Task: estimate the r2SCAN+rVV10 result for SnIr2Te2S in Pm.
Answer: magnetic moment per formula unit 0.00 μB

Task: estimate the r2SCAN result for B3 Mg1 Ni9 Tb2 Zn3 in P6/mmm, no. 191 (remark: 4f moments left out).
Answer: magnetic moment per formula unit 0.00 μB

Q: What does r2SCAN+U give for SrV6O11 in Cmcm?
A: The net magnetic moment is 6.00 μB per formula unit.

Task: estimate the PBEsol result for TiSi2-type TiGe$_2$.
Answer: total spin moment 0.00 μB/formula unit